First-principles data

crystal & space group & method & remark & result \\
\hline
AuSnSb & P213 & PET-MAD-S 1.6 (machine-learned potential) & - & conventional cell volume (Z = 4) 299.2 Å³; volume per atom 24.93 Å³ \\
trigonal BaBeS2 & P3m1 & DFT-PBEsol & - & conventional cell volume (Z = 1) 100.5 Å³ \\
trigonal Cs2NiTeO6 & P-3m1 & DFT-PBEsol & - & conventional cell volume (10 atoms) 180.7 Å³; volume per atom 18.07 Å³ \\
rhombohedral Ge6SiC & R3m & r²SCAN+rVV10 & - & conventional cell volume (hexagonal axes, 24 atoms) 468.7 Å³ \\
V4O5 & I4/m & DFT-r2SCAN & - & conventional cell volume 179.1 Å³; number of formula units Z 2; volume per atom 9.950 Å³ \\
rhombohedral SiSn & R-3m & DFT-PBEsol & - & conventional cell volume (hexagonal axes, 12 atoms) 320.2 Å³ \\
tetragonal MgIr2Sn2 & P4/nmm & DFT-PBEsol & - & conventional cell volume 201.1 Å³; number of atoms in the cell 10 \\
Mn6WFe & Amm2 & MACE-MPA-0 (machine-learned potential) & - & conventional cell volume (16 atoms) 189.2 Å³; volume per atom 11.82 Å³ \\
chalcopyrite CdSiAs2 & I-42d & DFT-PBEsol & - & conventional cell volume 378.5 Å³; number of atoms in the cell 16; volume per atom 23.66 Å³ \\
MgZr2C & R-3m & PET-OMAD-S (machine-learned potential) & - & conventional cell volume (hexagonal axes, 12 atoms) 220.8 Å³; volume per atom 18.40 Å³ \\
Ga2TeSSe & Cc & SevenNet-l3i5 (machine-learned potential) & - & conventional cell volume (20 atoms) 605.7 Å³ \\
cubic NbNiCuIn & F-43m & rSCAN & - & conventional cell volume (Z = 4) 237.2 Å³ \\
trigonal K7SrCuSb & P3m1 & DFT-r2SCAN & - & conventional cell volume 593.3 Å³; number of atoms in the cell 10; volume per atom 59.33 Å³ \\
monoclinic InTaS2Se2 & P21/c & DFT-r2SCAN & - & conventional cell volume 260.7 Å³; number of atoms in the cell 12 \\
triclinic NbI5 & P-1 & MS2 & - & conventional cell volume (12 atoms) 503.6 Å³; volume per atom 41.97 Å³ \\
orthorhombic PbSnTe2 & Pmmn & DFT-r2SCAN & - & conventional cell volume 269.0 Å³; number of formula units Z 2 \\
NiAs-type FeSb & - & DFT-r2SCAN & - & conventional cell volume (4 atoms) 73.88 Å³; volume per atom 18.47 Å³ \\
tetragonal SnPbSi2Ge4 & I-4 & GFN1-xTB (tight binding) & - & conventional cell volume 417.2 Å³; number of atoms in the cell 16; volume per atom 26.07 Å³ \\
Mg2CuAgAl2 & C2/m & r²SCAN+rVV10 & - & conventional cell volume 200.0 Å³; number of formula units Z 2 \\
tetragonal ZnAc2O4 & I4/mmm & DFT-r2SCAN & - & conventional cell volume (14 atoms) 208.4 Å³ \\
tetragonal Zn5S2SeTe2 & I-4m2 & DFT-PBEsol & - & conventional cell volume 462.2 Å³; number of atoms in the cell 20 \\
orthorhombic Dy2CrSbO7 & Imma & r²SCAN+U & - & conventional cell volume 527.6 Å³; number of formula units Z 4 \\
orthorhombic TlCdBr3 & Pnma & r²SCAN+rVV10 & - & conventional cell volume (Z = 4) 588.8 Å³ \\
hexagonal BaInP & P63/mmc & DFT-r2SCAN & - & conventional cell volume (Z = 2) 180.4 Å³ \\
monoclinic HfPtSe3Te & Pm & r²SCAN+D3(BJ) & - & conventional cell volume (12 atoms) 296.3 Å³ \\
tetragonal Si4C & I-4m2 & Tersoff (force field) & doubtful: it relaxed to a cell whose proportions differ from the given one's by over 8% & conventional cell volume 306.5 Å³; number of formula units Z 4 \\
hexagonal CaAuAs & P63/mmc & SevenNet-0 (machine-learned potential) & - & conventional cell volume 138.6 Å³; number of formula units Z 2; volume per atom 23.09 Å³ \\
rhombohedral BiSbSeTe2 & R3m & DFT (LDA) & - & conventional cell volume (hexagonal axes) 454.9 Å³; number of atoms in the cell 15 \\
tetragonal NiCuIn4 & I422 & PET-OMat-S (machine-learned potential) & - & conventional cell volume 231.7 Å³; number of atoms in the cell 12 \\
orthorhombic Ta3WCo2 & Fmm2 & MS0 & - & conventional cell volume (24 atoms) 351.5 Å³ \\
trigonal CdTiTeO6 & P312 & DFT-HSE06 & - & conventional cell volume 111.2 Å³; number of formula units Z 1 \\
Mg3SnO & Pm-3m & LAK & - & conventional cell volume 83.15 Å³; number of formula units Z 1 \\